DFT results

r²SCAN gives Cu2ZnF8 [P2_1/c, no. 14] (temperature: 300 K) a median v_g (heat carriers, lowest-κ direction) of 1.4 km s⁻¹ and a median τ of heat-carrying phonons along the direction of lowest κ of 4.9 ps.
r²SCAN gives ScZrTe [P4/nmm, no. 129] a ΔE_f of -0.83 eV/atom.
r²SCAN gives GaIrS [Pmn21] (remark: signs depend on the cell's orientation) a piezoelectric stress constant (e15) of -0.15 C m⁻², a piezoelectric stress constant (e24) of 0.24 C m⁻², a piezoelectric stress constant (e31) of 0.13 C m⁻², a piezoelectric stress constant (e32) of 0.35 C m⁻² and a piezoelectric stress constant (e33) of 0.38 C m⁻².
r²SCAN gives Sc3C4 [P4/mnc, no. 128] (temperature: 600 K) a force from third-order IFCs as % of that from second-order IFCs at classical thermal displacements of 22, a percent of heat-carrying phonon scattering due to four-phonon processes of 8 and a wave-like tunneling share of κ_L in percent of 20.
r²SCAN gives the (10-10) surface of HfCoGa [P-62m] (ending in half a plane of HfCoGa over Ga) a mean in-plane tensile surface stress of 1.1 N/m.
r2SCAN+rVV10 gives Ta2Te3Se [P-6m2, no. 187] a Ta 5d PDOS at E_F (states/eV/Ta atom) of 0.92, a Te 5s PDOS at E_F (states/eV/Te atom) of 0.007, a Te 5p PDOS at E_F (states/eV/Te atom) of 0.15 and a Se 4p PDOS at E_F (states/eV/Se atom) of 0.12.
PBEsol predicts that Y2Sc3In2N7 [R3m, no. 160] ((0001) in-plane biaxial strain of -1.5%) has a wavenumber of the lowest-lying optical phonon at the Brillouin zone centre (negative if imaginary) of 63.95 cm⁻¹.
HSE06 predicts that Ba3FeRhO6 [R-3c, no. 167] has a largest absolute integrated magnetization in any Fe atomic sphere of 4.02 Bohr magnetons and a largest absolute integrated magnetization in any O atomic sphere of 0.12 Bohr magnetons.